Q: What does r²SCAN with spin–orbit coupling give for electrons in BaAgSeF (P4/nmm)?
A: The Seebeck coefficient at 900 K (doping 1e+18 per cm³) is -505 μV/K, the Seebeck coefficient at 900 K (doping 1e+19 per cm³) is -310 μV/K and the Seebeck coefficient at 900 K (doping 1e+20 per cm³) is -135 μV/K.

Task: estimate the HSE06 with spin–orbit coupling result for holes in 2H-SnS2 (P-3m1).
Answer: Seebeck coefficient at 900 K (doping 1e+21 per cm³) 274 μV/K

Q: What does HSE06 with spin–orbit coupling give for holes in h-MgO (P63/mmc)?
A: The Seebeck coefficient at 900 K (doping 1e+18 per cm³) is 710 μV/K, the Seebeck coefficient at 900 K (doping 1e+19 per cm³) is 512 μV/K, the Seebeck coefficient at 900 K (doping 1e+20 per cm³) is 322 μV/K and the Seebeck coefficient at 900 K (doping 1e+21 per cm³) is 184 μV/K.

Q: What does HSE06 with spin–orbit coupling give for hole transport in cubic Sr3B2N4 (Pm-3m)?
A: The Seebeck coefficient at 900 K (doping 1e+18 per cm³) is 712 μV/K, the Seebeck coefficient at 900 K (doping 1e+19 per cm³) is 514 μV/K, the Seebeck coefficient at 900 K (doping 1e+20 per cm³) is 318 μV/K and the Seebeck coefficient at 900 K (doping 1e+21 per cm³) is 135 μV/K.

Q: What does r²SCAN with spin–orbit coupling give for holes in AgInTeSe (I212121) (remark: The undoped crystal's own electrons and holes change the coefficient by 10 μV/K or more up to 10¹⁸ per cm³ at 600 K and up to 10¹⁹ at 900 K, and the second set's often at heavier doping and lower temperature too. Those values, of which some even have their sign reversed, hang on the gap, and on giving electrons and holes the same relaxation time. r2SCAN usually makes a gap too narrow. HSE06 gives these bands a gap of 0.81 eV)?
A: The Seebeck coefficient at 900 K (doping 1e+18 per cm³) is -136 μV/K, the Seebeck coefficient at 900 K (doping 1e+19 per cm³) is 283 μV/K, the Seebeck coefficient at 900 K (doping 1e+20 per cm³) is 267 μV/K and the Seebeck coefficient at 900 K (doping 1e+21 per cm³) is 119 μV/K.

Task: estimate the r²SCAN with spin–orbit coupling result for hole transport in hexagonal YbMgSn (P-62m) (remark: The undoped crystal's own electrons and holes change the coefficient by 10 μV/K or more up to 10²¹ per cm³ at 300 K, up to 10²¹ at 600 K and up to 10²¹ at 900 K, and the second set's often at heavier doping and lower temperature too. Those values, of which some even have their sign reversed, hang on the overlap, and on giving electrons and holes the same relaxation time. r2SCAN can close a real gap; The holes are so heavy that they may hop rather than move in bands, which the calculation assumes).
Answer: Seebeck coefficient at 900 K (doping 1e+18 per cm³) -91 μV/K, Seebeck coefficient at 900 K (doping 1e+19 per cm³) -91 μV/K, Seebeck coefficient at 900 K (doping 1e+20 per cm³) -92 μV/K and Seebeck coefficient at 900 K (doping 1e+21 per cm³) -100 μV/K

Q: What does r²SCAN with spin–orbit coupling give for hole transport in monoclinic CdBeSe2 (Cm)?
A: The Seebeck coefficient at 900 K (doping 1e+18 per cm³) is 645 μV/K, the Seebeck coefficient at 900 K (doping 1e+19 per cm³) is 447 μV/K, the Seebeck coefficient at 900 K (doping 1e+20 per cm³) is 257 μV/K and the Seebeck coefficient at 900 K (doping 1e+21 per cm³) is 103 μV/K.

Task: estimate the HSE06 with spin–orbit coupling result for hole transport in triclinic MgNb4O10 (P1).
Answer: Seebeck coefficient at 900 K (doping 1e+18 per cm³) 486 μV/K, Seebeck coefficient at 900 K (doping 1e+19 per cm³) 581 μV/K, Seebeck coefficient at 900 K (doping 1e+20 per cm³) 386 μV/K and Seebeck coefficient at 900 K (doping 1e+21 per cm³) 185 μV/K

Task: estimate the HSE06 with spin–orbit coupling result for free carriers (electrons) in orthorhombic YBiSn2O7 (Imma).
Answer: Seebeck coefficient at 900 K (doping 1e+18 per cm³) -616 μV/K, Seebeck coefficient at 900 K (doping 1e+19 per cm³) -419 μV/K, Seebeck coefficient at 900 K (doping 1e+20 per cm³) -234 μV/K and Seebeck coefficient at 900 K (doping 1e+21 per cm³) -91 μV/K

Task: estimate the r²SCAN with spin–orbit coupling result for electrons in La3SnO6 (R-3).
Answer: Seebeck coefficient at 900 K (doping 1e+18 per cm³) -737 μV/K, Seebeck coefficient at 900 K (doping 1e+19 per cm³) -539 μV/K, Seebeck coefficient at 900 K (doping 1e+20 per cm³) -339 μV/K and Seebeck coefficient at 900 K (doping 1e+21 per cm³) -128 μV/K

Q: What does HSE06 with spin–orbit coupling give for hole transport in monoclinic SbS2 (C2/m)?
A: The Seebeck coefficient at 900 K (doping 1e+18 per cm³) is 758 μV/K, the Seebeck coefficient at 900 K (doping 1e+19 per cm³) is 567 μV/K, the Seebeck coefficient at 900 K (doping 1e+20 per cm³) is 371 μV/K and the Seebeck coefficient at 900 K (doping 1e+21 per cm³) is 181 μV/K.

Task: estimate the r²SCAN with spin–orbit coupling result for hole transport in trigonal Ca5Nb4O15 (P-3m1).
Answer: Seebeck coefficient at 900 K (doping 1e+18 per cm³) 840 μV/K, Seebeck coefficient at 900 K (doping 1e+19 per cm³) 641 μV/K, Seebeck coefficient at 900 K (doping 1e+20 per cm³) 443 μV/K and Seebeck coefficient at 900 K (doping 1e+21 per cm³) 246 μV/K

Q: What does r²SCAN with spin–orbit coupling give for free carriers (electrons) in rhombohedral AlSiTe (R-3m) (remark: The undoped crystal's own electrons and holes change the coefficient by 10 μV/K or more up to 10¹⁸ per cm³ at 900 K, and the second set's often at heavier doping and lower temperature too. Those values hang on the gap, and on giving electrons and holes the same relaxation time. r2SCAN usually makes a gap too narrow. HSE06 gives these bands a gap of 1.44 eV)?
A: The Seebeck coefficient at 900 K (doping 1e+18 per cm³) is -714 μV/K, the Seebeck coefficient at 900 K (doping 1e+19 per cm³) is -543 μV/K, the Seebeck coefficient at 900 K (doping 1e+20 per cm³) is -346 μV/K and the Seebeck coefficient at 900 K (doping 1e+21 per cm³) is -160 μV/K.

Q: What does r²SCAN with spin–orbit coupling give for free carriers (electrons) in ordoñezite (zinc antimonate)?
A: The Seebeck coefficient at 900 K (doping 1e+18 per cm³) is -461 μV/K, the Seebeck coefficient at 900 K (doping 1e+19 per cm³) is -267 μV/K and the Seebeck coefficient at 900 K (doping 1e+20 per cm³) is -104 μV/K.

Task: estimate the r²SCAN with spin–orbit coupling result for hole transport in rhombohedral BiAlO3 (R3m).
Answer: Seebeck coefficient at 900 K (doping 1e+18 per cm³) 787 μV/K, Seebeck coefficient at 900 K (doping 1e+19 per cm³) 590 μV/K, Seebeck coefficient at 900 K (doping 1e+20 per cm³) 397 μV/K and Seebeck coefficient at 900 K (doping 1e+21 per cm³) 236 μV/K

Task: estimate the HSE06 with spin–orbit coupling result for holes in Bi3CuS5 (C2/m).
Answer: Seebeck coefficient at 900 K (doping 1e+18 per cm³) -25 μV/K, Seebeck coefficient at 900 K (doping 1e+19 per cm³) 121 μV/K, Seebeck coefficient at 900 K (doping 1e+20 per cm³) 236 μV/K and Seebeck coefficient at 900 K (doping 1e+21 per cm³) 108 μV/K

Task: estimate the r²SCAN with spin–orbit coupling result for free carriers (electrons) in tetragonal Zr2Ni2GaBi (I-42d) (remark: The undoped crystal's own electrons and holes change the coefficient by 10 μV/K or more up to 10¹⁸ per cm³ at 600 K and up to 10¹⁹ at 900 K, and the second set's often at heavier doping and lower temperature too. Those values hang on the gap, and on giving electrons and holes the same relaxation time. HSE06 gives these bands a gap of 0.60 eV).
Answer: Seebeck coefficient at 900 K (doping 1e+18 per cm³) -219 μV/K, Seebeck coefficient at 900 K (doping 1e+19 per cm³) -331 μV/K, Seebeck coefficient at 900 K (doping 1e+20 per cm³) -311 μV/K and Seebeck coefficient at 900 K (doping 1e+21 per cm³) -137 μV/K

Q: What does r²SCAN with spin–orbit coupling give for hole transport in monoclinic Ba4Bi3SbO12 (C2/m) (remark: The undoped crystal's own electrons and holes change the coefficient by 10 μV/K or more up to 10¹⁸ per cm³ at 900 K, and the second set's often at heavier doping and lower temperature too. Those values hang on the gap, and on giving electrons and holes the same relaxation time. r2SCAN usually makes a gap too narrow. HSE06 gives these bands a gap of 1.33 eV)?
A: The Seebeck coefficient at 900 K (doping 1e+18 per cm³) is 348 μV/K, the Seebeck coefficient at 900 K (doping 1e+19 per cm³) is 518 μV/K, the Seebeck coefficient at 900 K (doping 1e+20 per cm³) is 329 μV/K and the Seebeck coefficient at 900 K (doping 1e+21 per cm³) is 130 μV/K.

Task: estimate the HSE06 with spin–orbit coupling result for hole transport in monoclinic Sc2Se2S (C2/m).
Answer: Seebeck coefficient at 900 K (doping 1e+18 per cm³) 604 μV/K, Seebeck coefficient at 900 K (doping 1e+19 per cm³) 407 μV/K, Seebeck coefficient at 900 K (doping 1e+20 per cm³) 220 μV/K and Seebeck coefficient at 900 K (doping 1e+21 per cm³) 91 μV/K

Q: What does r²SCAN with spin–orbit coupling give for hole transport in triclinic Pb2B2O5 (P1) (remark: The holes are so heavy that they may hop rather than move in bands, which the calculation assumes)?
A: The Seebeck coefficient at 900 K (doping 1e+18 per cm³) is 763 μV/K, the Seebeck coefficient at 900 K (doping 1e+19 per cm³) is 564 μV/K, the Seebeck coefficient at 900 K (doping 1e+20 per cm³) is 366 μV/K and the Seebeck coefficient at 900 K (doping 1e+21 per cm³) is 166 μV/K.

Q: What does r²SCAN with spin–orbit coupling give for hole transport in vacancy-ordered double perovskite cesium hexachlorostannate?
A: The Seebeck coefficient at 900 K (doping 1e+18 per cm³) is 833 μV/K, the Seebeck coefficient at 900 K (doping 1e+19 per cm³) is 634 μV/K, the Seebeck coefficient at 900 K (doping 1e+20 per cm³) is 436 μV/K and the Seebeck coefficient at 900 K (doping 1e+21 per cm³) is 239 μV/K.

Q: What does r²SCAN with spin–orbit coupling give for free carriers (electrons) in trirutile magnesium bismuthate (remark: The undoped crystal's own electrons and holes change the coefficient by 10 μV/K or more up to 10¹⁸ per cm³ at 300 K, up to 10¹⁹ at 600 K and up to 10¹⁹ at 900 K, and the second set's often at heavier doping and lower temperature too. Those values hang on the gap, and on giving electrons and holes the same relaxation time. r2SCAN usually makes a gap too narrow. HSE06 gives these bands a gap of 1.09 eV)?
A: The Seebeck coefficient at 900 K (doping 1e+18 per cm³) is -125 μV/K, the Seebeck coefficient at 900 K (doping 1e+19 per cm³) is -131 μV/K and the Seebeck coefficient at 900 K (doping 1e+20 per cm³) is -90 μV/K.

Q: What does HSE06 with spin–orbit coupling give for free carriers (electrons) in tetragonal CdBeS2 (I-42d)?
A: The Seebeck coefficient at 900 K (doping 1e+18 per cm³) is -479 μV/K, the Seebeck coefficient at 900 K (doping 1e+19 per cm³) is -285 μV/K and the Seebeck coefficient at 900 K (doping 1e+20 per cm³) is -122 μV/K.

Q: What does r²SCAN with spin–orbit coupling give for hole transport in boron subarsenide (B6As)?
A: The Seebeck coefficient at 900 K (doping 1e+18 per cm³) is 816 μV/K, the Seebeck coefficient at 900 K (doping 1e+19 per cm³) is 618 μV/K, the Seebeck coefficient at 900 K (doping 1e+20 per cm³) is 421 μV/K and the Seebeck coefficient at 900 K (doping 1e+21 per cm³) is 232 μV/K.

Task: estimate the r²SCAN with spin–orbit coupling result for hole transport in cubic BiIrSe (P2_13) (remark: The undoped crystal's own electrons and holes change the coefficient by 10 μV/K or more up to 10¹⁸ per cm³ at 600 K and up to 10¹⁹ at 900 K, and the second set's often at heavier doping and lower temperature too. Those values hang on the gap, and on giving electrons and holes the same relaxation time. r2SCAN usually makes a gap too narrow. HSE06 gives these bands a gap of 1.00 eV).
Answer: Seebeck coefficient at 900 K (doping 1e+18 per cm³) 36 μV/K, Seebeck coefficient at 900 K (doping 1e+19 per cm³) 330 μV/K, Seebeck coefficient at 900 K (doping 1e+20 per cm³) 285 μV/K and Seebeck coefficient at 900 K (doping 1e+21 per cm³) 111 μV/K

Q: What does r²SCAN with spin–orbit coupling give for electrons in alpha-TeO2 (P41212)?
A: The Seebeck coefficient at 900 K (doping 1e+18 per cm³) is -776 μV/K, the Seebeck coefficient at 900 K (doping 1e+19 per cm³) is -578 μV/K, the Seebeck coefficient at 900 K (doping 1e+20 per cm³) is -379 μV/K and the Seebeck coefficient at 900 K (doping 1e+21 per cm³) is -184 μV/K.

Task: estimate the HSE06 with spin–orbit coupling result for holes in Sr2ZnAsN (P21/m).
Answer: Seebeck coefficient at 900 K (doping 1e+18 per cm³) 592 μV/K, Seebeck coefficient at 900 K (doping 1e+19 per cm³) 394 μV/K, Seebeck coefficient at 900 K (doping 1e+20 per cm³) 205 μV/K and Seebeck coefficient at 900 K (doping 1e+21 per cm³) 50 μV/K

Task: estimate the r²SCAN with spin–orbit coupling result for free carriers (electrons) in half-Heusler HfIrBi (F-43m) (remark: The undoped crystal's own electrons and holes change the coefficient by 10 μV/K or more up to 10¹⁹ per cm³ at 300 K, up to 10¹⁹ at 600 K and up to 10¹⁹ at 900 K, and the second set's often at heavier doping and lower temperature too. Those values hang on the gap, and on giving electrons and holes the same relaxation time. HSE06 gives these bands no gap).
Answer: Seebeck coefficient at 900 K (doping 1e+18 per cm³) -20 μV/K, Seebeck coefficient at 900 K (doping 1e+19 per cm³) -42 μV/K and Seebeck coefficient at 900 K (doping 1e+20 per cm³) -93 μV/K

Task: estimate the r²SCAN with spin–orbit coupling result for free carriers (electrons) in rhombohedral C (carbon) (R-3m) (remark: The undoped crystal's own electrons and holes change the coefficient by 10 μV/K or more up to 10²⁰ per cm³ at 300 K, up to 10²⁰ at 600 K and up to 10²⁰ at 900 K, and the second set's often at heavier doping and lower temperature too. Those values hang on the overlap, and on giving electrons and holes the same relaxation time. r2SCAN can close a real gap. HSE06 gives these bands no gap).
Answer: Seebeck coefficient at 900 K (doping 1e+18 per cm³) -3 μV/K, Seebeck coefficient at 900 K (doping 1e+19 per cm³) -7 μV/K and Seebeck coefficient at 900 K (doping 1e+20 per cm³) -42 μV/K

Q: What does r²SCAN with spin–orbit coupling give for hole transport in monoclinic ordered MgGeAs1.5P0.5 (C2)?
A: The Seebeck coefficient at 900 K (doping 1e+18 per cm³) is 666 μV/K, the Seebeck coefficient at 900 K (doping 1e+19 per cm³) is 470 μV/K, the Seebeck coefficient at 900 K (doping 1e+20 per cm³) is 285 μV/K and the Seebeck coefficient at 900 K (doping 1e+21 per cm³) is 135 μV/K.

Q: What does r²SCAN with spin–orbit coupling give for hole transport in alpha-BaZn2As2 (Pnma) (remark: The undoped crystal's own electrons and holes change the coefficient by 10 μV/K or more up to 10¹⁸ per cm³ at 600 K and up to 10¹⁹ at 900 K, and the second set's often at heavier doping and lower temperature too. Those values, of which some even have their sign reversed, hang on the gap, and on giving electrons and holes the same relaxation time. r2SCAN usually makes a gap too narrow. HSE06 gives these bands a gap of 0.72 eV)?
A: The Seebeck coefficient at 900 K (doping 1e+19 per cm³) is 308 μV/K, the Seebeck coefficient at 900 K (doping 1e+20 per cm³) is 220 μV/K and the Seebeck coefficient at 900 K (doping 1e+21 per cm³) is 82 μV/K.

Q: What does HSE06 with spin–orbit coupling give for free carriers (electrons) in triclinic C16H11Cl4CsO6 (P-1)?
A: The Seebeck coefficient at 900 K (doping 1e+18 per cm³) is -747 μV/K, the Seebeck coefficient at 900 K (doping 1e+19 per cm³) is -548 μV/K, the Seebeck coefficient at 900 K (doping 1e+20 per cm³) is -350 μV/K and the Seebeck coefficient at 900 K (doping 1e+21 per cm³) is -149 μV/K.